First-principles data

α-Ta2C (P-3m1) (at 9 GPa) was studied in PET-OMAD-S (machine-learned potential), where its third-law entropy at 298.15 K equals 71.01 J/(mol K). In experiments on Ta2C (hexagonal, P-3m1) at ambient pressure, the standard entropy is 83.7 J/(mol K) (298 K).

Ba4Sr2CaO7 (Imm2) was studied in a learned potential, harmonic, on a structure that the potential relaxed and DFT didn't, where its MLIP ratio of the top to the bottom of the first phonon gap (1 if gapless) equals 1, its E_ZP (ML potential) equals 36.6 meV/atom and its S_vib (298 K, MLIP) equals 438 J/(mol K).

Within a learned potential, harmonic, at constant volume, on a structure that the potential relaxed and DFT didn't, TaMoRuSb (No. 129) (element: Sb) is found to have a MLIP harmonic C_V(298 K) of 94.8 J/(mol K).

Sc3AlBr3 (Pm-3m) (element: Sc) was studied in PBEsol, harmonic, at constant volume, where its isochoric heat capacity at T = 298 K from harmonic lattice dynamics (DFT-PBEsol) equals 163.8 J/(mol K).

LiWO4H (P21/c) was studied in a learned potential, harmonic, at constant volume, on a structure that the potential relaxed and DFT didn't, where its MLIP harmonic C_V(298 K) equals 116.2 J/(mol K).

KLuHgF6 (No. 174) was studied in PBEsol, harmonic, at constant volume, where its isochoric heat capacity at T = 298 K from harmonic lattice dynamics (DFT-PBEsol) equals 201.6 J/(mol K).

Within r²SCAN, harmonic, at constant volume, TlSb(BO3)2 (No. 148) is found to have a C_v (r2SCAN, harmonic, T = 298 K) of 158 J/(mol K).

ScAlIn2 (No. 123) was studied in PET-OMAD-S (machine-learned potential), where its mean linear thermal expansivity at 300 K equals 17.04 ppm/K, its overall Grueneisen parameter (T = 300 K) equals 1.811, its heat capacity at 300 K under constant pressure equals 97.72 J/(mol K) and its third-law entropy at 298.15 K equals 143.40 J/(mol K).

Within a learned potential, harmonic, on a structure that the potential relaxed and DFT didn't, KLiCdO2 (No. 62) is found to have a MLIP ratio of the top to the bottom of the first phonon gap (1 if gapless) of 1, an E_ZP (ML potential) of 50.0 meV/atom and a S_vib (298 K, MLIP) of 127.5 J/(mol K).

Within a learned potential, harmonic, on a structure that the potential relaxed and DFT didn't, NaCa2N (P-3m1) is found to have a MLIP ratio of the top to the bottom of the first phonon gap (1 if gapless) of 1, an E_ZP (ML potential) of 39.4 meV/atom and a S_vib (298 K, MLIP) of 119.2 J/(mol K).

full-Heusler ScPd2Sn was studied in PET-OMAD-S (machine-learned potential), where its min. optical phonon freq. at Γ (imag. as negative) equals 81.23 1/cm, its mean linear thermal expansivity at 300 K equals 16.86 ppm/K, its overall Grueneisen parameter (T = 300 K) equals 2.772, its heat capacity at 300 K under constant pressure equals 100.20 J/(mol K) and its third-law entropy at 298.15 K equals 164.60 J/(mol K).

gallium(III) antimonide (GaSb) was studied in PBEsol, where its mean linear thermal expansivity at 300 K equals 6.481 ppm/K, its overall Grueneisen parameter (T = 300 K) equals 0.730, its heat capacity at 300 K under constant pressure equals 47.80 J/(mol K) and its third-law entropy at 298.15 K equals 77.34 J/(mol K). As measured, it has a linear thermal expansion coefficient of 6.1 10⁻⁶/K (cubic, single crystal, 300 K), a Grüneisen parameter of 0.75 (high-temperature value, thermal expansion), a heat capacity of 48.5 J/(mol K) (298.15 K) and a standard entropy of 75 J/(mol K) (zincblende, 298 K).